| compound | space group | case | theory | result |
|---|---|---|---|---|
| Li₃Sc₃Ag₃Al₂Ga | Imm2 | +1% biaxial strain parallel to (001) | r2SCAN+D3(BJ)-ATM | elastic strain energy 1.200 meV per atom; ⟨σ∥⟩ (tension positive) 1.160 GPa |
| Li₂HgSnSeTe₃ | Cm | +2.4% uniaxial strain parallel to [010] | PET-OMat-S (machine-learned potential) | elastic strain energy 1.998 meV per atom; uniaxial stress (tension positive) 0.822 GPa |
| SrCu2O2 | I41/amd | +1% uniaxial strain along [001] | r2SCAN+D4 | elastic strain energy 0.630 meV per atom; uniaxial stress (tension positive) 1.397 GPa |
| SrRu₂O₆ | P3̄1m | shear strain of +2.25% between the [11̄00] and [0001] directions | vdW-DF3-opt2 | elastic strain energy 0.893 meV per atom; σ_shear 0.928 GPa |
| GeI₃ | R3̄ | -3% biaxial strain parallel to (101̄0) | r2SCAN+D3(BJ) | elastic strain energy 5.237 meV per atom; ⟨σ∥⟩ (tension positive) -0.650 GPa |
| ordered Mg₀.₅Cd₀.₅S | P4̄m2 | -3.6% biaxial strain parallel to (001) | BLYP | elastic strain energy 12.32 meV per atom; ⟨σ∥⟩ (tension positive) -2.120 GPa |
| InAl₂As₃ | Imm2 | -1% uniaxial strain parallel to [001] | SevenNet-0 (machine-learned potential) | elastic strain energy 0.390 meV per atom; uniaxial stress (tension positive) -0.490 GPa |
| ordered In₀.₂₅Al₀.₇₅Sb₀.₇₅As₀.₂₅ | P3m1 | +2% biaxial strain parallel to (112̄0) | PET-MAD-S 1.6 (machine-learned potential) | elastic strain energy 7.350 meV per atom; ⟨σ∥⟩ (tension positive) 2.007 GPa |
| Ag₂ZnSiSSe₃ | Cm | -2.4% biaxial strain parallel to (100) | GGA-PBEsol | elastic strain energy 7.938 meV per atom; ⟨σ∥⟩ (tension positive) -2.230 GPa |